First-principles data

compound; space group; theory; remark; result
CrFe₄Pd; F-43m, no. 216; DFT (r2SCAN); -; "volume of the conventional unit cell 321.2 Å³; number of atoms in the cell 24"
CaYAgTe3; Cmcm; DFT (PBEsol); -; "volume of the conventional unit cell (24 atoms) 678.8 Å³; volume per atom 28.28 Å³"
monoclinic Cu2GeS3; Cc; PET-OMat-S (machine-learned potential); -; "volume of the conventional unit cell 450.6 Å³; number of atoms in the cell 24"
NaLiS; F-43m; PET-OMAD-S (machine-learned potential); -; "volume of the conventional unit cell (12 atoms) 232.5 Å³; volume per atom 19.38 Å³"
Co₆TaW; Pmm2, no. 25; DFT (r2SCAN); doubtful; "volume of the conventional unit cell (Z = 1) 94.74 Å³; volume per atom 11.84 Å³"
ScNbN2; P3m1; DFT (PBEsol); -; "volume of the conventional unit cell (Z = 4) 171.5 Å³; volume per atom 10.72 Å³"
Au₂Ca₄CdLa₂; Immm, no. 71; DFT (r2SCAN); -; "volume of the conventional unit cell 1134 Å³; number of formula units Z 4"
Bi₂O₆ZnZr; R3, no. 146; DFT (PBEsol); -; "volume of the conventional unit cell (hexagonal axes, 30 atoms) 406.2 Å³; volume per atom 13.54 Å³"
Ca₂Ir₄Si₃Zn; P-4m2, no. 115; DFT (PBEsol); -; "volume of the conventional unit cell (10 atoms) 166.8 Å³; volume per atom 16.68 Å³"
AlPS4; I-4; DFT (PBEsol); -; volume of the conventional unit cell (Z = 2) 263.0 Å³
tetragonal O₃PbTi; P4mm, no. 99; DFT (PBE); doubtful: it relaxed to a cell whose proportions differ from the given one's by over 8%; "volume of the conventional unit cell 70.30 Å³; number of formula units Z 1; volume per atom 14.06 Å³"
LiSrInF6; P312; DFT (r2SCAN); -; "volume of the conventional unit cell (9 atoms) 130.6 Å³; volume per atom 14.51 Å³"
GeRuZr₂; P2₁/m, no. 11; HSEsol; -; volume of the conventional unit cell (8 atoms) 146.3 Å³
V5CoPt4; P4/mmm; DFT (r2SCAN); -; "volume of the conventional unit cell 137.5 Å³; number of formula units Z 1"
Li₂O₂Ti; P3m1, no. 156; DFT (r2SCAN); -; "volume of the conventional unit cell 55.65 Å³; number of atoms in the cell 5"
Al₂AsB₃N₄; Cm, no. 8; PET-OMAD-S (machine-learned potential); -; "volume of the conventional unit cell (20 atoms) 180.1 Å³; volume per atom 9.007 Å³"
F₆PtRb; R-3m, no. 166; DFT (PBEsol); doubtful: the cell's symmetry or starting geometry may have kept it from a lower structure; "volume of the conventional unit cell (hexagonal axes) 397.3 Å³; number of atoms in the cell 24"
As₂Au₃CsK₂; R-3m, no. 166; PET-OMAD-S+D3(BJ) (machine-learned potential); -; "volume of the conventional unit cell (hexagonal axes) 617.1 Å³; number of atoms in the cell 24; volume per atom 25.71 Å³"
Al₃Cu₂Rh; P4/mmm, no. 123; vdW-DF-C09; -; "volume of the conventional unit cell (6 atoms) 79.35 Å³; volume per atom 13.23 Å³"
AgZn3ScSe5; P3m1; r2SCAN+rVV10; -; "volume of the conventional unit cell 222.2 Å³; number of formula units Z 1"
OSiZr₃; Cmcm, no. 63; CHGNet 0.3.0 (machine-learned potential); -; "volume of the conventional unit cell 336.6 Å³; number of atoms in the cell 20; volume per atom 16.83 Å³"
AlMo₃PdTi₃; R3, no. 146; hybrid DFT (HSE06); -; "volume of the conventional unit cell (hexagonal axes, Z = 3) 370.1 Å³; volume per atom 15.42 Å³"
Sr2HfTiO6; P4/mcc; DFT (PBEsol); -; volume of the conventional unit cell (20 atoms) 254.6 Å³
As₂CaCs₂Mg; P-4m2, no. 115; DFT (PBEsol); -; volume of the conventional unit cell (Z = 1) 196.0 Å³